DFT results

- Co7Pt in #225: r2SCAN (remark: metallic, and in good metals electrons carry most of the heat) κ_e at room temperature (Wiedemann–Franz, PBEsol) 180 W m⁻¹ K⁻¹, B/G 2.09, longitudinal wave velocity 5.60 km s⁻¹, transverse sound velocity 3.03 km s⁻¹, average acoustic velocity 3.38 km s⁻¹, θ_Debye 445 K, minimum lattice contribution to the thermal conductivity 1.3 W m⁻¹ K⁻¹
- Sc2HfPd in #123: r2SCAN (remark: metallic, and in good metals electrons carry most of the heat) electronic contribution to the thermal conductivity at room temperature (Wiedemann–Franz law) 12 W m⁻¹ K⁻¹, B/G 2.35, longitudinal wave velocity 4.37 km s⁻¹, transverse sound velocity 2.27 km s⁻¹, average acoustic velocity 2.55 km s⁻¹, θ_Debye 277 K, minimum lattice contribution to the thermal conductivity 0.66 W m⁻¹ K⁻¹
- BaMg2AgAu in I4mm: r2SCAN (remark: metallic, and in good metals electrons carry most of the heat) electronic contribution to the thermal conductivity at room temperature (Wiedemann–Franz law) 49 W m⁻¹ K⁻¹, B/G 2.60, longitudinal wave velocity 3.23 km s⁻¹, transverse sound velocity 1.63 km s⁻¹, average acoustic velocity 1.83 km s⁻¹, θ_Debye 184 K, minimum lattice contribution to the thermal conductivity 0.41 W m⁻¹ K⁻¹
- ScV2Al4 in #139: r2SCAN (remark: metallic, and in good metals electrons carry most of the heat) electronic contribution to the thermal conductivity at room temperature (Wiedemann–Franz law) 35 W m⁻¹ K⁻¹, B/G 1.23, longitudinal wave velocity 7.81 km s⁻¹, transverse sound velocity 4.87 km s⁻¹, average acoustic velocity 5.37 km s⁻¹, θ_Debye 632 K, minimum lattice contribution to the thermal conductivity 1.5 W m⁻¹ K⁻¹
- La3Bi2Te in #71: r2SCAN+rVV10 (remark: metallic, and in good metals electrons carry most of the heat) κ_e at room temperature (Wiedemann–Franz, r2SCAN) 27 W m⁻¹ K⁻¹, B/G 1.81, longitudinal wave velocity 3.59 km s⁻¹, transverse sound velocity 2.02 km s⁻¹, average acoustic velocity 2.25 km s⁻¹, θ_Debye 204 K, minimum lattice contribution to the thermal conductivity 0.39 W m⁻¹ K⁻¹
- CaNiAl9 in #194: r2SCAN (remark: metallic, and in good metals electrons carry most of the heat) electronic contribution to the thermal conductivity at room temperature (Wiedemann–Franz law) 45 W m⁻¹ K⁻¹, B/G 2.00, longitudinal wave velocity 6.74 km s⁻¹, transverse sound velocity 3.69 km s⁻¹, average acoustic velocity 4.12 km s⁻¹, θ_Debye 471 K, minimum lattice contribution to the thermal conductivity 1.2 W m⁻¹ K⁻¹
- LaRhSi in #198: r2SCAN (remark: metallic, and in good metals electrons carry most of the heat) electronic contribution to the thermal conductivity at room temperature (Wiedemann–Franz law) 10 W m⁻¹ K⁻¹, B/G 5.54, longitudinal wave velocity 4.38 km s⁻¹, transverse sound velocity 1.67 km s⁻¹, average acoustic velocity 1.90 km s⁻¹, θ_Debye 202 K, minimum lattice contribution to the thermal conductivity 0.55 W m⁻¹ K⁻¹
- Pt2RhSn in #123: r2SCAN (remark: metallic, and in good metals electrons carry most of the heat) electronic contribution to the thermal conductivity at room temperature (Wiedemann–Franz law) 16 W m⁻¹ K⁻¹, B/G 2.44, longitudinal wave velocity 4.65 km s⁻¹, transverse sound velocity 2.39 km s⁻¹, average acoustic velocity 2.68 km s⁻¹, θ_Debye 318 K, minimum lattice contribution to the thermal conductivity 0.83 W m⁻¹ K⁻¹
- SrMg5Sn2 in #71: r2SCAN (remark: metallic, and in good metals electrons carry most of the heat) electronic contribution to the thermal conductivity at room temperature (Wiedemann–Franz law) 14 W m⁻¹ K⁻¹, B/G 1.38, longitudinal wave velocity 4.77 km s⁻¹, transverse sound velocity 2.90 km s⁻¹, average acoustic velocity 3.20 km s⁻¹, θ_Debye 320 K, minimum lattice contribution to the thermal conductivity 0.66 W m⁻¹ K⁻¹
- Pd5CuAs in P4/mmm: r2SCAN (remark: metallic, and in good metals electrons carry most of the heat) electronic contribution to the thermal conductivity at room temperature (Wiedemann–Franz law) 85 W m⁻¹ K⁻¹, B/G 3.07, longitudinal wave velocity 4.76 km s⁻¹, transverse sound velocity 2.27 km s⁻¹, average acoustic velocity 2.55 km s⁻¹, θ_Debye 307 K, minimum lattice contribution to the thermal conductivity 0.84 W m⁻¹ K⁻¹